DFT results

Crystal  Space group  Case  Method  Remark  Result  experiment
AlB₇N₈  P3m1, trigonal  ε_biax = -0.5% in the (0001) plane  PBEsol  -  strain energy per atom 1.020 meV per atom; direction-averaged in-plane stress σip (positive for tension) -4.659 GPa  -
AgScP2S6  P-31c  Cl on S's site  r2SCAN+rVV10 with HSE06 band edges  -  donor level (+1/0) above Ev 1.48 eV; donor ionization energy (+1/0) 1.48 eV; acceptor ionization energy (0/−1) 1.63 eV; acceptor level (0/−1) below Ec 1.33 eV  -
YAgO₂  P6₃/mmc, hexagonal  at p = 4 GPa  CHGNet 0.3.0 (machine-learned potential)  -  volume 16.4 Å^3/atom  -
PrFe₂Ge₂  I4/mmm, tetragonal  -  r2SCAN  -  modulus of rigidity (G) 52.1 GPa; Young's modulus 134 GPa; Poisson ratio (ν) 0.29; mass density 7.41 g/cm³; bulk modulus −V(∂P/∂V) 104 GPa; universal anisotropy index A^U 0.24  -
Ag2Au2Zn  Cmc21  -  r2SCAN  -  DOS at EF 0.24 per eV per atom  -
BiRhGeO₆  P3̄1c, trigonal  -  r2SCAN  -  electric field gradient (EFG) Vzz at bismuth nuclei -13.2 ×10²¹ V/m²; electric field gradient asymmetry η at the bismuth nucleus 0.00; magnitude of the Bi quadrupole coupling constant 134 MHz; frequency of the uppermost Bi NQR line 22.4 MHz; electric field gradient (EFG) Vzz at rhodium nuclei -14.1 ×10²¹ V/m²; electric field gradient asymmetry η at the rhodium nucleus 0.00  -
Ca(BF₄)₂ (calcium tetrafluoroborate)  C2/c, monoclinic  -  r2SCAN  -  frequency of the highest phonon mode 1176 cm-1; highest long-wavelength LO phonon frequency ωLO 1176 cm-1  -
Sc2VTe4  Cm  -  r2SCAN+rVV10  -  first moment of the normalized scandium partial phonon density of states 193 cm-1; first moment of the normalized vanadium partial phonon density of states 171 cm-1; first moment of the normalized tellurium partial phonon density of states 107 cm-1  -
BN (boron nitride)  P6₃/mmc, hexagonal  -  TASK  -  calculated band gap Eg 6.02 eV  band gap 6.0 eV (hexagonal)
C₉H₈O  P2₁/c, monoclinic  -  r2SCAN+rVV10 shifted to the HSE06 gap  -  calculated absorption onset energy minus bandgap 0.09 eV; direct absorption onset at α = 10 μm⁻¹ 3.61 eV; direct-transition absorption coefficient α(589 nm) 0.00 per μm; theoretical maximum power conversion efficiency of a 0.5 μm thick solar cell from direct absorption 1.0 %  -
Zr8Fe3Cu  C222  -  r2SCAN  -  N_4d(EF) of Zr in states/(eV·Zr atom) 1.05; N_3d(EF) of Fe in states/(eV·Fe atom) 0.94; N_3d(EF) of Cu in states/(eV·Cu atom) 0.13  -
C12H13NO6  P-1  -  r2SCAN+rVV10  -  average QTAIM charge of C 0.47 e; average QTAIM charge of H 0.24 e; average QTAIM charge of O -1.23 e; average QTAIM charge of N -1.36 e  -
Mg₂V₃O₈  C2/m, monoclinic  -  r2SCAN+U  without LO-TO splitting  maximum zone-center phonon frequency (no LO-TO splitting) 711 cm-1  -
Sr7CaCoFe7O24  R3m  -  r2SCAN+U  -  electric field gradient (EFG) Vzz at calcium nuclei -0.09 ×10²¹ V/m²; electric field gradient asymmetry η at the calcium nucleus 0.00; magnitude of the Ca quadrupole coupling constant 0.085 MHz; frequency of the uppermost Ca NQR line 0.018 MHz; electric field gradient (EFG) Vzz at cobalt nuclei 11.0 ×10²¹ V/m²; electric field gradient asymmetry η at the cobalt nucleus 0.00  -
CuAlSnSe4  I-4  -  r2SCAN+rVV10 and r2SCAN  -  band center of the strongest IR absorption 348 cm-1; integrated molar absorption coefficient of the strongest IR band 657 km/mol; infrared intensity sum 1467 km/mol; maximum polar-mode LO frequency ωLO 370 cm-1  -
Heusler Ru₂MnSb  -  -  r2SCAN  metallic, and in good metals electrons carry most of the heat  Pugh's ratio B/G 1.98; longitudinal speed of sound 5.80 km s⁻¹; transverse speed of sound 3.19 km s⁻¹; average sound speed v_avg 3.55 km s⁻¹; characteristic Debye temperature Θ 429 K; minimum lattice thermal conductivity 1.1 W/(m K)  -